Calculated properties

crystal	symmetry	theory	largest local spin moment inside an integration sphere [μB]
Sc2FeRhGa4	Amm2	DFT-r2SCAN	2.57
monoclinic RbNaCoBr<sub>4</sub> (rubidium sodium cobalt bromide)	No. 11	r²SCAN+U+rVV10	2.58
tetragonal NbVPd<sub>2</sub> intermetallic	No. 123	DFT-r2SCAN	1.43
orthorhombic CaFe<sub>2</sub>B<sub>6</sub> (calcium iron boride)	No. 71	DFT-r2SCAN	1.44